Q: What does r²SCAN with HSE06 band edges give for La on Ca's site in Ca3Ga2P4 (space group C2/c) (site 8f at 0.12 0.37 0.98)?
A: The unpaired electrons (charge +1) is 0.00 and the unpaired electrons (charge 0) is 1.

Task: estimate the r²SCAN with HSE06 band edges result for interstitial H in delafossite LaCuO2 (remark: further charges may be stable).
Answer: unpaired electrons (charge +1) 0.00, unpaired electrons (charge 0) 1 and unpaired electrons (charge -1) 0.00

Q: What does r²SCAN with HSE06 band edges give for a vacancy on the Sn sublattice in ilmenite-type zinc tin trioxide (remark: further charges may be stable)?
A: The unpaired electrons (charge +1) is 1, the unpaired electrons (charge 0) is 2, the unpaired electrons (charge -2) is 0.00, the unpaired electrons (charge -3) is 1 and the unpaired electrons (charge -4) is 0.00.

Q: What does r²SCAN with HSE06 band edges give for a vacancy on the Ta sublattice in monoclinic Ir3 Mg1 Sb3 Ta2 (space group #9) (site 4a: 0.0 0.42 0.01) (remark: further charges may be stable)?
A: The unpaired electrons (charge 0) is 1, the unpaired electrons (charge -1) is 0.00 and the unpaired electrons (charge -3) is 2.

Task: estimate the r²SCAN with HSE06 band edges result for S on O's site in Sr3O(CO4) (space group I4/mcm) (site 16l at 0.12 0.62 0.33).
Answer: unpaired electrons (charge +3) 1, unpaired electrons (charge +2) 0.00, unpaired electrons (charge 0) 0.00 and unpaired electrons (charge -2) 0.00

Task: estimate the r²SCAN with HSE06 band edges result for Li on Ca's site in CaMgGe2O6 (space group C2/c).
Answer: unpaired electrons (charge +2) 1, unpaired electrons (charge +1) 0.00, unpaired electrons (charge 0) 1 and unpaired electrons (charge -1) 0.00

Q: What does r²SCAN with HSE06 band edges give for Al on the C site in cubic C3 Sc4 (space group #220)?
A: The unpaired electrons (charge 0) is 1 and the unpaired electrons (charge -1) is 0.00.

Task: estimate the r²SCAN with HSE06 band edges result for N on the O site in ilmenite-type magnesium metastannate (space group #148).
Answer: unpaired electrons (charge +3) 0.00, unpaired electrons (charge +2) 1, unpaired electrons (charge +1) 0.00, unpaired electrons (charge 0) 1 and unpaired electrons (charge -1) 0.00

Q: What does r²SCAN with HSE06 band edges give for Cl on the O site in delafossite YCuO2 (space group #166) (remark: further charges may be stable)?
A: The unpaired electrons (charge +1) is 0.00, the unpaired electrons (charge 0) is 1 and the unpaired electrons (charge -1) is 0.00.

Task: estimate the r²SCAN+rVV10 with HSE06 band edges result for N on the O site in monoclinic C11H10O3 (space group #4) (site 2a: 0.21 1.0 0.91).
Answer: unpaired electrons (charge 0) 1 and unpaired electrons (charge -1) 0.00

Task: estimate the r²SCAN with HSE06 band edges result for a vacancy on the Y sublattice in monoclinic yttrium oxide fluoride (space group #14).
Answer: unpaired electrons (charge -2) 1 and unpaired electrons (charge -3) 0.00

Q: What does r²SCAN with HSE06 band edges give for F on the S site in orthorhombic Cu2 Rb1 S4 V1 (space group #40) (4b (0.25, 0.3, 0.51)) (remark: further charges may be stable)?
A: The unpaired electrons (charge +1) is 0.00 and the unpaired electrons (charge 0) is 1.

Q: What does r²SCAN with HSE06 band edges give for a vacancy on the As sublattice in xenotime-type holmium orthoarsenate?
A: The unpaired electrons (charge -3) is 0.00, the unpaired electrons (charge -4) is 1 and the unpaired electrons (charge -5) is 0.00.

Task: estimate the r²SCAN with HSE06 band edges result for Ni on the Ca site in monoclinic Bi2 Ca1 O4 (space group #15) (8f site at (0.21, 0.21, 0.34)).
Answer: unpaired electrons (charge +2) 0.00, unpaired electrons (charge +1) 1 and unpaired electrons (charge 0) 2

Task: estimate the r²SCAN+rVV10 with HSE06 band edges result for a vacancy on the Ge sublattice in orthorhombic As3 Ge3 Rb1 (space group #62) (multiplicity 4, Wyckoff letter c, fractional position 0.41, 0.25, 0.74) (remark: further charges may be stable).
Answer: unpaired electrons (charge +1) 1, unpaired electrons (charge 0) 0.00, unpaired electrons (charge -1) 1 and unpaired electrons (charge -2) 0.00

Task: estimate the r²SCAN with HSE06 band edges result for Cl on the O site in monoclinic Al2 La4 O9 (space group #14) (reduced coordinates (0.43, 0, 0.11), position 4e) (remark: further charges may be stable).
Answer: unpaired electrons (charge +1) 0.00 and unpaired electrons (charge 0) 1

Task: estimate the r²SCAN with HSE06 band edges result for interstitial H in SrSnSi3O9 (space group P-6c2).
Answer: unpaired electrons (charge +1) 0.00, unpaired electrons (charge 0) 1 and unpaired electrons (charge -1) 0.00

Q: What does r²SCAN with HSE06 band edges give for a vacancy on the Hf sublattice in hafnium zirconate (space group #65)?
A: The unpaired electrons (charge +1) is 1, the unpaired electrons (charge 0) is 2, the unpaired electrons (charge -1) is 1, the unpaired electrons (charge -2) is 0.00 and the unpaired electrons (charge -4) is 0.00.

Q: What does r²SCAN with HSE06 band edges give for Cl on the O site in monoclinic calcium dioxide (space group #15)?
A: The unpaired electrons (charge +1) is 0.00, the unpaired electrons (charge 0) is 1 and the unpaired electrons (charge -1) is 0.00.

Task: estimate the r²SCAN with HSE06 band edges result for F on the O site in minrecordite CaZn(CO3)2.
Answer: unpaired electrons (charge +1) 0.00, unpaired electrons (charge 0) 1 and unpaired electrons (charge -1) 0.00

Task: estimate the r²SCAN with HSE06 band edges result for Si on N's site in Ca4PdN2 (space group Cmcm).
Answer: unpaired electrons (charge +2) 1 and unpaired electrons (charge -1) 0.00

Task: estimate the r²SCAN with HSE06 band edges result for O vacancy in CaGe2O5 (space group P-1) (site 2i at 0.07 0.93 0.25) (remark: further charges may be stable).
Answer: unpaired electrons (charge +2) 0.00, unpaired electrons (charge 0) 0.00, unpaired electrons (charge -1) 1 and unpaired electrons (charge -2) 0.00

Task: estimate the r²SCAN with HSE06 band edges result for a Ge-on-Zn antisite defect in chalcopyrite zinc germanium diarsenide (space group #122).
Answer: unpaired electrons (charge +2) 0.00, unpaired electrons (charge +1) 1 and unpaired electrons (charge 0) 0.00

Q: What does r²SCAN with HSE06 band edges give for a S-on-Zn antisite defect in monoclinic S2 Te1 Zn3 (space group #9) (site 4a: 0.04 0.4 0.03)?
A: The unpaired electrons (charge +1) is 1, the unpaired electrons (charge 0) is 0.00, the unpaired electrons (charge -1) is 1 and the unpaired electrons (charge -2) is 0.00.

Q: What does r²SCAN+rVV10 with HSE06 band edges give for Ni on the Mg site in monoclinic Cd2 Mg2 Se3 Te1 (space group #5)?
A: The unpaired electrons (charge +1) is 3, the unpaired electrons (charge 0) is 2 and the unpaired electrons (charge -1) is 1.

Q: What does r²SCAN with HSE06 band edges give for Li on the Mg site in orthorhombic Hg1 Mg2 S3 (space group #43) (16b (0.0, 0.17, 0.5))?
A: The unpaired electrons (charge +1) is 0.00, the unpaired electrons (charge 0) is 1 and the unpaired electrons (charge -1) is 0.00.

Task: estimate the r²SCAN with HSE06 band edges result for Al on Mg's site in MgGeTeO6 (space group P-31c) (remark: further charges may be stable).
Answer: unpaired electrons (charge +1) 0.00 and unpaired electrons (charge 0) 1

Q: What does r²SCAN with HSE06 band edges give for N on the O site in boric oxide-II (8b (0.21, 0.13, 0.35)) (remark: further charges may be stable)?
A: The unpaired electrons (charge 0) is 1 and the unpaired electrons (charge -1) is 0.00.

Q: What does r²SCAN+rVV10 with HSE06 band edges give for Ni on the Cd site in zinc blende cadmium(II) selenide?
A: The unpaired electrons (charge +1) is 3 and the unpaired electrons (charge 0) is 2.

Task: estimate the r²SCAN with HSE06 band edges result for N on the Se site in tetragonal Mg2 S4 Se1 Zn3 (space group #119) (remark: further charges may be stable).
Answer: unpaired electrons (charge 0) 1 and unpaired electrons (charge -1) 0.00

Task: estimate the r²SCAN with HSE06 band edges result for N on the O site in rhombohedral Li4 Nb3 O12 Ta1 (space group #146) (9b (0.01, 0.38, 0.97)).
Answer: unpaired electrons (charge +3) 0.00, unpaired electrons (charge +2) 1, unpaired electrons (charge +1) 0.00 and unpaired electrons (charge -1) 0.00

Q: What does r²SCAN+rVV10 with HSE06 band edges give for Te on the Sb site in příbramite (copper antimony diselenide)?
A: The unpaired electrons (charge +1) is 0.00, the unpaired electrons (charge 0) is 1 and the unpaired electrons (charge -1) is 0.00.